CuWO$_{4}$ (copper tungstate) [#2], 300 K | r²SCAN | lattice contribution to the thermal conductivity 5.5 W/m·K | isotopically pure lattice thermal conductivity 5.5 W/m·K | lattice thermal conductivity at a grain size of 100 nm 3.5 W/m·K | lattice thermal diffusivity 2.5 mm²/s | isochoric heat capacity Cv 2.17 MJ/(m³ K) | heat-capacity-weighted anharmonic linewidth-to-frequency ratio in percent 2.1
t-aluminum fluoride, 300 K | r²SCAN | a-axis phonon thermal conductivity κ$_{ph}$ 4.6 W/m·K | κ$_{L}$ along b 4.6 W/m·K | lattice thermal conductivity along [001] 4.5 W/m·K [measured: AlF3 (phase not stated): thermal conductivity = 0.31 W/(m K) (cross-plane, 0.194-0.544 um film on sapphire)]
Cd$_{2}$SnSiAs$_{4}$ [#82], 300 K | r2SCAN+rVV10 | a-axis phonon thermal conductivity κ$_{ph}$ 6.2 W/m·K | κ$_{L}$ along b 6.2 W/m·K | lattice thermal conductivity along [001] 5.6 W/m·K
AlCrF$_{6}$ [#148], 300 K | r2SCAN+U | a-axis phonon thermal conductivity κ$_{ph}$ 13 W/m·K | κ$_{L}$ along b 13 W/m·K | lattice thermal conductivity along [001] 20 W/m·K
LaYV$_{2}$O$_{8}$ [#119], 600 K | r²SCAN | lattice contribution to the thermal conductivity 2.9 W/m·K | isotopically pure lattice thermal conductivity 2.9 W/m·K | lattice thermal conductivity at a grain size of 100 nm 2.5 W/m·K | lattice thermal diffusivity 1.1 mm²/s | isochoric heat capacity Cv 2.65 MJ/(m³ K) | heat-capacity-weighted anharmonic linewidth-to-frequency ratio in percent 5.9
Cu$_{2}$InGaS$_{4}$ [#121], 600 K | r²SCAN | a-axis phonon thermal conductivity κ$_{ph}$ 3.8 W/m·K | κ$_{L}$ along b 3.8 W/m·K | lattice thermal conductivity along [001] 3.1 W/m·K
MgMo$_{2}$O$_{5}$ [#63], 600 K | r2SCAN+U | a-axis phonon thermal conductivity κ$_{ph}$ 3.9 W/m·K | κ$_{L}$ along b 3.0 W/m·K | lattice thermal conductivity along [001] 3.4 W/m·K
Cu$_{6}$TaNbTe$_{8}$ [#115], 300 K | r2SCAN+rVV10 | lattice contribution to the thermal conductivity 5.0 W/m·K | isotopically pure lattice thermal conductivity 5.1 W/m·K | lattice thermal conductivity at a grain size of 100 nm 2.5 W/m·K | lattice thermal diffusivity 3.2 mm²/s | isochoric heat capacity Cv 1.55 MJ/(m³ K) | heat-capacity-weighted anharmonic linewidth-to-frequency ratio in percent 1.1
Zn$_{2}$Si$_{2}$As$_{3}$P [#5], 600 K | r²SCAN | a-axis phonon thermal conductivity κ$_{ph}$ 9.0 W/m·K | κ$_{L}$ along b 9.3 W/m·K | lattice thermal conductivity along [001] 9.5 W/m·K
TlNdS2 [R-3m], at 300 K | r2SCAN+rVV10 | lattice contribution to the thermal conductivity 2.0 W/m·K | isotopically pure lattice thermal conductivity 2.0 W/m·K | lattice thermal conductivity at a grain size of 100 nm 1.5 W/m·K | lattice thermal diffusivity 1.4 mm²/s | isochoric heat capacity Cv 1.43 MJ/(m³ K) | heat-capacity-weighted anharmonic linewidth-to-frequency ratio in percent 3.9
inverse spinel copper ferrite [#74], 600 K | r2SCAN+U | lattice contribution to the thermal conductivity 7.5 W/m·K | isotopically pure lattice thermal conductivity 7.5 W/m·K | lattice thermal conductivity at a grain size of 100 nm 5.1 W/m·K | lattice thermal diffusivity 2.0 mm²/s | isochoric heat capacity Cv 3.65 MJ/(m³ K) | heat-capacity-weighted anharmonic linewidth-to-frequency ratio in percent 3.8
β-tungsten monoboride, 600 K | r²SCAN (remark: metallic, and in good metals electrons carry most of the heat; by r2SCAN, their part is 56 W/(m K) at 300 K; the lattice part leaves out scattering by electrons, so may be too high) | a-axis phonon thermal conductivity κ$_{ph}$ 12 W/m·K | κ$_{L}$ along b 13 W/m·K | lattice thermal conductivity along [001] 14 W/m·K
matlockite-type barium fluorobromide, 600 K | r2SCAN+rVV10 | lattice contribution to the thermal conductivity 1.4 W/m·K | isotopically pure lattice thermal conductivity 1.4 W/m·K | lattice thermal conductivity at a grain size of 100 nm 1.2 W/m·K | lattice thermal diffusivity 0.86 mm²/s | isochoric heat capacity Cv 1.64 MJ/(m³ K) | heat-capacity-weighted anharmonic linewidth-to-frequency ratio in percent 5.0
GaS (gallium(II) sulfide) [#166], 600 K | r2SCAN+rVV10 | a-axis phonon thermal conductivity κ$_{ph}$ 15 W/m·K | κ$_{L}$ along b 15 W/m·K | lattice thermal conductivity along [001] 1.3 W/m·K
dolomite calcium magnesium carbonate, 600 K | r²SCAN | lattice contribution to the thermal conductivity 3.5 W/m·K | isotopically pure lattice thermal conductivity 3.5 W/m·K | lattice thermal conductivity at a grain size of 100 nm 3.1 W/m·K | lattice thermal diffusivity 1.1 mm²/s | isochoric heat capacity Cv 3.20 MJ/(m³ K) | heat-capacity-weighted anharmonic linewidth-to-frequency ratio in percent 4.2
ZnMnP2O7 [P21/c], at 600 K | r2SCAN+U | a-axis phonon thermal conductivity κ$_{ph}$ 2.1 W/m·K | κ$_{L}$ along b 1.8 W/m·K | lattice thermal conductivity along [001] 1.9 W/m·K
ZrAs2O7 [C2/c], at 600 K | r²SCAN | lattice contribution to the thermal conductivity 2.5 W/m·K | isotopically pure lattice thermal conductivity 2.5 W/m·K | lattice thermal conductivity at a grain size of 100 nm 2.1 W/m·K | lattice thermal diffusivity 0.95 mm²/s | isochoric heat capacity Cv 2.60 MJ/(m³ K) | heat-capacity-weighted anharmonic linewidth-to-frequency ratio in percent 4.3
Sr$_{2}$Ni(BO$_{3}$)$_{2}$ [#12], 300 K | r2SCAN+U | a-axis phonon thermal conductivity κ$_{ph}$ 4.0 W/m·K | κ$_{L}$ along b 4.3 W/m·K | lattice thermal conductivity along [001] 3.5 W/m·K
IrO2F [Cc], at 300 K | r²SCAN (remark: metallic, and in good metals electrons carry most of the heat; the lattice part leaves out scattering by electrons, so may be too high) | lattice contribution to the thermal conductivity 21 W/m·K | isotopically pure lattice thermal conductivity 21 W/m·K | lattice thermal conductivity at a grain size of 100 nm 12 W/m·K | lattice thermal diffusivity 7.7 mm²/s | isochoric heat capacity Cv 2.73 MJ/(m³ K) | heat-capacity-weighted anharmonic linewidth-to-frequency ratio in percent 1.2
Ba$_{3}$(AsO$_{4}$)$_{2}$ (barium arsenate) [#166], 300 K | r²SCAN | lattice contribution to the thermal conductivity 1.4 W/m·K | isotopically pure lattice thermal conductivity 1.4 W/m·K | lattice thermal conductivity at a grain size of 100 nm 1.2 W/m·K | lattice thermal diffusivity 0.70 mm²/s | isochoric heat capacity Cv 2.06 MJ/(m³ K) | heat-capacity-weighted anharmonic linewidth-to-frequency ratio in percent 4.9
Mg2ZnN2 [C2/m], at 300 K | r²SCAN | lattice contribution to the thermal conductivity 8.7 W/m·K | isotopically pure lattice thermal conductivity 8.9 W/m·K | lattice thermal conductivity at a grain size of 100 nm 4.7 W/m·K | lattice thermal diffusivity 3.6 mm²/s | isochoric heat capacity Cv 2.39 MJ/(m³ K) | heat-capacity-weighted anharmonic linewidth-to-frequency ratio in percent 2.4
CrSnRuO6 [P42nm], at 600 K | r2SCAN+U | lattice contribution to the thermal conductivity 10 W/m·K | isotopically pure lattice thermal conductivity 10 W/m·K | lattice thermal conductivity at a grain size of 100 nm 6.6 W/m·K | lattice thermal diffusivity 2.9 mm²/s | isochoric heat capacity Cv 3.48 MJ/(m³ K) | heat-capacity-weighted anharmonic linewidth-to-frequency ratio in percent 2.1
FeSnF$_{6}$ [#2], 300 K | r2SCAN+U | a-axis phonon thermal conductivity κ$_{ph}$ 3.5 W/m·K | κ$_{L}$ along b 3.7 W/m·K | lattice thermal conductivity along [001] 4.4 W/m·K
Gd$_{3}$ONSe$_{2}$ [#12], 300 K | r²SCAN | a-axis phonon thermal conductivity κ$_{ph}$ 3.3 W/m·K | κ$_{L}$ along b 5.8 W/m·K | lattice thermal conductivity along [001] 3.0 W/m·K
Ba2BiMnS5 [Cmc21], at 300 K | r2SCAN+rVV10 | lattice contribution to the thermal conductivity 1.1 W/m·K | isotopically pure lattice thermal conductivity 1.1 W/m·K | lattice thermal conductivity at a grain size of 100 nm 0.91 W/m·K | lattice thermal diffusivity 0.75 mm²/s | isochoric heat capacity Cv 1.48 MJ/(m³ K) | heat-capacity-weighted anharmonic linewidth-to-frequency ratio in percent 4.3
BiCuO3 [P21/c], at 600 K | r²SCAN | lattice contribution to the thermal conductivity 1.7 W/m·K | isotopically pure lattice thermal conductivity 1.7 W/m·K | lattice thermal conductivity at a grain size of 100 nm 1.4 W/m·K | lattice thermal diffusivity 0.60 mm²/s | isochoric heat capacity Cv 2.85 MJ/(m³ K) | heat-capacity-weighted anharmonic linewidth-to-frequency ratio in percent 4.3
Cr$_{2}$S$_{3}$ (chromium(III) sulfide) [#163], 300 K | r²SCAN | a-axis phonon thermal conductivity κ$_{ph}$ 15 W/m·K | κ$_{L}$ along b 15 W/m·K | lattice thermal conductivity along [001] 10 W/m·K [measured: Cr2S3 (phase not stated): thermal conductivity = 2.43 W/(m K)]
CrMoSe$_{4}$ [#187], 600 K | r2SCAN+rVV10 (remark: metallic, and in good metals electrons carry most of the heat; the lattice part leaves out scattering by electrons, so may be too high) | a-axis phonon thermal conductivity κ$_{ph}$ 19 W/m·K | κ$_{L}$ along b 19 W/m·K | lattice thermal conductivity along [001] 0.52 W/m·K
Mg$_{2}$ZnMnO$_{4}$ [#121], 600 K | r2SCAN+U | lattice contribution to the thermal conductivity 16 W/m·K | isotopically pure lattice thermal conductivity 17 W/m·K | lattice thermal conductivity at a grain size of 100 nm 11 W/m·K | lattice thermal diffusivity 5.2 mm²/s | isochoric heat capacity Cv 3.16 MJ/(m³ K) | heat-capacity-weighted anharmonic linewidth-to-frequency ratio in percent 2.0
Na$_{2}$MnCr$_{2}$Se$_{6}$ [#12], 300 K | r²SCAN | a-axis phonon thermal conductivity κ$_{ph}$ 4.9 W/m·K | κ$_{L}$ along b 4.0 W/m·K | lattice thermal conductivity along [001] 1.3 W/m·K
Ba$_{3}$P$_{4}$ [#43], 300 K | r2SCAN+rVV10 | a-axis phonon thermal conductivity κ$_{ph}$ 1.6 W/m·K | κ$_{L}$ along b 1.3 W/m·K | lattice thermal conductivity along [001] 1.7 W/m·K
Ba$_{5}$V$_{3}$O$_{12}$Cl (barium chlorovanadate) [#176], 300 K | r²SCAN | lattice contribution to the thermal conductivity 1.2 W/m·K | isotopically pure lattice thermal conductivity 1.2 W/m·K | lattice thermal conductivity at a grain size of 100 nm 0.95 W/m·K | lattice thermal diffusivity 0.63 mm²/s | isochoric heat capacity Cv 1.84 MJ/(m³ K) | heat-capacity-weighted anharmonic linewidth-to-frequency ratio in percent 4.7